Q: What does r²SCAN give for SrCa3Rh (No. 6)?
A: The K0 is 22 GPa.

Task: estimate the PET-OMat-S (machine-learned potential) result for HgZn3S2Se2 (No. 25).
Answer: K0 57 GPa

Q: What does r²SCAN give for Ca2Ni3IrGe4 (P-4m2)?
A: The K0 is 117 GPa.

Task: estimate the r²SCAN result for Nd4MgRu (No. 216).
Answer: K0 50 GPa